First-principles data

Within HISS, HfAgSi₂ (P4/nmm) is found to have a unit cell volume (Z = 2) of 132.4 Å³ and a volume per atom of 16.55 Å³.
Sr₂AgAl (Amm2) was studied in HSE, where its volume of the conventional unit cell (Z = 2) equals 268.6 Å³ and its volume per atom equals 33.58 Å³.
Within GGA-PBEsol, Sc3HfC2S2 (P3m1) is found to have a unit-cell volume (Z = 1) of 118.1 Å³ and a volume per atom of 14.76 Å³.
Within DFT-LDA, Heusler Ru₂HfSn is found to have a volume of the unit cell of 252.2 Å³, a number of atoms in the cell of 16 and a volume per atom of 15.76 Å³.
MgNbB₄ (Immm) was studied in r²SCAN, where its unit cell volume equals 111.1 Å³ and its number of atoms in the cell equals 12.
LuTaO4 (P21) was studied in SevenNet-0+D3(BJ) (machine-learned potential), where its cell volume (Z = 2) equals 138.4 Å³ and its volume per atom equals 11.54 Å³.
Cd₄Hg₄S₇Se (P3m1) was studied in Stillinger-Weber (force field), where its cell volume equals 405.1 Å³ and its number of formula units Z equals 1.
Within AM05, TiMoCo₄ (F4̄3m) is found to have a volume of the conventional unit cell of 278.4 Å³, a number of atoms in the cell of 24 and a volume per atom of 11.60 Å³.
Within GGA-PBEsol, ZrTiZn10 (C2/m) is found to have a conventional cell volume of 354.8 Å³, a number of atoms in the cell of 24 and a volume per atom of 14.78 Å³.
KLi₂TaSi₄O₁₂ (C2) was studied in r²SCAN, where its cell volume V (Z = 2) equals 470.0 Å³ and its volume per atom equals 11.75 Å³.
Within GGA-PBEsol, Ba₂BiIrO₆ (Fm3̄m) is found to have a unit cell volume of 606.2 Å³ and a number of formula units Z of 4.
YbMn₂Sb₂ (P3̄m1) was studied in r²SCAN, where its unit cell volume equals 128.0 Å³, its number of atoms in the cell equals 5 and its volume per atom equals 25.60 Å³.
Within HSE, HfCuPb (P6₃/mmc) is found to have a unit cell volume of 115.5 Å³, a number of formula units Z of 2 and a volume per atom of 19.24 Å³.
TaRu3Al2 (P4/mmm) was studied in HSE, where its unit-cell volume (Z = 1) equals 84.29 Å³.
BeO (F4̄3m) was studied in Tersoff (force field), where its unit cell volume equals 59.32 Å³ and its number of formula units Z equals 4.
Within GGA-PBEsol, Hg₂SeTe (R3m) is found to have a unit cell volume (hexagonal axes) of 381.4 Å³ and a number of formula units Z of 3.
Within DFT-LDA, GeO (P63mc) is found to have a unit cell volume of 116.7 Å³ and a number of atoms in the cell of 8.
Within r²SCAN, Fe₆CoPt (R3̄m) is found to have a volume of the conventional unit cell (hexagonal axes, 24 atoms) of 293.5 Å³ and a volume per atom of 12.23 Å³.
Within r²SCAN, LaRh₂PtB (P4/mmm) is found to have a cell volume (5 atoms) of 79.35 Å³.
Within r2SCAN+rVV10, C₇H₆ClN₅Zn (Cc) is found to have a unit cell volume (Z = 4) of 919.2 Å³.
θ-Al₂O₃ (C2/m) was studied in AM05, where its cell volume equals 189.7 Å³ and its number of atoms in the cell equals 20.
NaAgSe (P4/nmm) was studied in r²SCAN, where its cell volume (Z = 2) equals 129.5 Å³.
Within r²SCAN, wurtzite MgSe (P63mc) is found to have a conventional cell volume of 104.7 Å³ and a number of formula units Z of 2.
Within r2SCAN+rVV10, K₃FeAs₂ (Ibam) is found to have a volume of the conventional unit cell of 710.6 Å³ and a number of formula units Z of 4.